Computed values

Cu₂BeO₃ (Pmmn, No. 59) by harmonic phonons (r2SCAN+U+rVV10, with PBEsol+U's Born charges) => ω_upper/ω_lower of the lowest-lying phonon gap (r2SCAN+U, 1 if none) 1.03, zero-point energy (r2SCAN+U) 73.8 meV atom⁻¹, lattice vibrational entropy at 298 K from r²SCAN+U harmonic phonons 108.0 J/(mol K), phonon heat capacity at 298 K in the harmonic approximation (r2SCAN+U) 108.6 J/(mol K)
AlVO₄ (P3₁21, No. 152), element: V by r2SCAN+U, harmonic => ω_upper/ω_lower of the lowest-lying phonon gap (r2SCAN+U, 1 if none) 1.03, zero-point energy (r2SCAN+U) 84.5 meV atom⁻¹, lattice vibrational entropy at 298 K from r²SCAN+U harmonic phonons 112.2 J/(mol K), V-projected mean phonon frequency from r2SCAN+U 428 cm⁻¹, V mean force constant ⟨F⟩ from r2SCAN+U 851 N/m